Calculated properties

r²SCAN run on CoAlF6 (R-3) finished: unit cell volume (hexagonal axes) = 267.4 Å³, number of atoms in the cell = 24
r²SCAN+D3(BJ) run on ordered InSe0.5S0.5 (#38) finished: unit cell volume (16 atoms) = 448.7 Å³
r²SCAN run on Sc5Ir4Si10 (P4/mbm) finished: unit cell volume = 622.1 Å³, number of atoms in the cell = 38, volume per atom = 16.37 Å³
r²SCAN+SOC run on Ga1 Ge2 Ir1 (#63) finished: unit cell volume (Z = 4) = 264.2 Å³
SevenNet-0 (machine-learned potential) run on Cd2 Pb1 Se1 Sn1 Te3 (#6) finished: unit cell volume = 281.0 Å³, number of atoms in the cell = 8
optB88-vdW run on Br1 F6 Li1 (#166) finished: unit cell volume (hexagonal axes, Z = 3) = 358.8 Å³
r²SCAN run on In2Al2SbAs3 (Cm) finished: unit cell volume = 432.7 Å³, number of formula units Z = 2, volume per atom = 27.04 Å³
r²SCAN run on Bi1 Si3 Sn3 (#1) finished: unit cell volume (70 atoms) = 2099 Å³
GGA-PBEsol run on Cs4 F5 Rb1 (#12) finished: unit cell volume = 490.4 Å³, number of formula units Z = 2
r²SCAN+D3(BJ) run on Cu2TeI2Br4 (P-1) finished: unit cell volume (Z = 1) = 276.5 Å³
r²SCAN+D3(BJ) run on Pt1 S2 Sn1 Te2 (#10) finished: unit cell volume = 154.6 Å³, number of formula units Z = 1
WC run on Ca1 Cu1 O1 S1 (#63) finished: unit cell volume = 237.7 Å³, number of formula units Z = 4